Simulation summary

| crystal | symmetry | method | result |
|---|---|---|---|
| MgBeSn2As4 | I-4 | DFT (r2SCAN) | unit cell volume 397.0 Å³; number of formula units Z 2 |
| WGa8 | I4/mmm | MACE-MPA-0 (machine-learned potential) | volume of the conventional unit cell (Z = 2) 310.1 Å³ |
| orthorhombic AlBa4Si3 | Amm2 | DFT (r2SCAN) | volume of the unit cell 1065 Å³; number of atoms in the cell 32 |
| ZnCd2Se3 | P3m1 | PET-OMAD-S (machine-learned potential) | unit cell volume (12 atoms) 314.1 Å³ |
| trigonal Ta2Ba4O9 | P321 | hybrid DFT (HSE06) | cell volume V (Z = 3) 778.0 Å³ |
| CsAgSi2 | P42/mmc | DFT-PBEsol | conventional cell volume (8 atoms) 372.5 Å³ |
| rhombohedral Mo2Nb3Ta3 | R-3m | PET-OMat-S (machine-learned potential) | volume of the unit cell (hexagonal axes) 421.1 Å³; number of atoms in the cell 24 |
| tetragonal PtCs6SeI2 | P4mm | r2SCAN+rVV10 | volume of the conventional unit cell 468.7 Å³; number of formula units Z 1 |
| cubic CuNi7 | Fm-3m | OFR2 | volume of the unit cell (32 atoms) 335.2 Å³ |
| tetragonal Sn2RbBr5 | I4/mcm | DFT (LDA) | conventional cell volume 927.4 Å³; number of atoms in the cell 32 |
| tetragonal CoMgO2 | P4/mmm | rigid-ion Morse (force field) | unit cell volume 42.62 Å³; number of formula units Z 1 |
| orthorhombic WB4 | Immm | DFT (r2SCAN) | conventional cell volume (10 atoms) 85.40 Å³ |
| tetragonal Mn3O4 | I41/amd | SCAN | unit cell volume 309.4 Å³; number of atoms in the cell 28 |
| orthorhombic NpPN | Cmcm | DFT (r2SCAN) | conventional cell volume (Z = 4) 191.5 Å³; volume per atom 15.96 Å³ |
| hexagonal ZrN | P63/mmc | DFT (LDA) | cell volume 45.81 Å³; number of formula units Z 2; volume per atom 11.45 Å³ |
| tetragonal IrLaCaSr2 | P4/mmm | r2SCAN-L | volume of the unit cell 202.2 Å³; number of formula units Z 1; volume per atom 40.43 Å³ |
| tetragonal Pd2CaAsP | I4/mmm | DFT (r2SCAN) | volume of the conventional unit cell 360.6 Å³; number of atoms in the cell 20; volume per atom 18.03 Å³ |
| triclinic CoSr2SbO6 | P-1 | r2SCAN+U | cell volume V (10 atoms) 123.8 Å³; volume per atom 12.38 Å³ |
| monoclinic Pt2PdZn2O8 | C2/m | DFT (r2SCAN) | unit cell volume (26 atoms) 298.0 Å³ |
| Ni2Co8Pt | C2/m | DFT-PBEsol | volume of the conventional unit cell (22 atoms) 239.8 Å³ |
| trigonal Cu5Ta2Ti3 | P3m1 | DFT-PBEsol | volume of the unit cell 144.1 Å³; number of formula units Z 1 |
| ZnWO4 | P2/c | DFT-PBEsol | conventional cell volume (Z = 2) 131.6 Å³ |
| tetragonal Ti2LaKO6 | P4/mmm | DFT-PBE | unit-cell volume 122.0 Å³; number of atoms in the cell 10 |
| hexagonal Cu3SrSi2 | P6/mmm | SevenNet-0 (machine-learned potential) | unit cell volume (Z = 1) 97.89 Å³ |
| trigonal RuCs2F6 | P-3m1 | DFT-PBEsol | volume of the conventional unit cell (9 atoms) 165.8 Å³ |
| MgAgAs-type SnNiHf | - | MACE-MPA-0 (a learned potential that was trained on PBE), at its own relaxed structure and not DFT's | cell volume V (12 atoms) 227.8 Å³ |
| LiNbO3-type SnZnO3 | - | B1WC | cell volume (hexagonal axes, 30 atoms) 332.8 Å³; volume per atom 11.09 Å³ |
| hexagonal Al3Re5Sc4 | P-6m2 | DFT (r2SCAN) | cell volume V 209.2 Å³; number of formula units Z 1 |
| monoclinic ThCu2K2S4 | C2/m | DFT (r2SCAN) | volume of the conventional unit cell 416.9 Å³; number of formula units Z 2; volume per atom 23.16 Å³ |
| tetragonal ZrGa2O3 | P4/nmm | DFT (r2SCAN) | volume of the conventional unit cell (Z = 2) 161.6 Å³ |
| trigonal TiSc2SrO6 | P-3m1 | PET-OMat-S (machine-learned potential) | unit cell volume 133.0 Å³; number of atoms in the cell 10 |
| CsCl-type HgLa | - | PET-MAD-S 1.6 (machine-learned potential) | cell volume V 59.33 Å³; number of atoms in the cell 2 |